Simulation summary

r²SCAN gives TaNbV2O10 in Amm2 a unit cell volume (28 atoms) of 431.5 Å³.